Crystal; Symmetry; System; Theory; Result
zinc-blende ZnSe; F-43m; -1% biaxial strain in the (111) plane; PBE; frequency of the lowest Γ-point optical mode (negative values denote imaginary frequencies) 197.5 cm-1
Tl4PbTe3; I4/mcm; -; HSE06 with spin-orbit coupling; "HSE06+SOC band gap 0.10 eV; E_inv (HSE06, negative for inverted bands) 0.88 eV; HSE06 topologically non-trivial gap 0.00 eV"
ZnScON; P3m1; -; r2SCAN; optical dielectric constant calculated with r2SCAN 5.73
monoclinic TaWMo2; P2/m, No. 10; -; optB88-vdW; E_form -0.09 eV per atom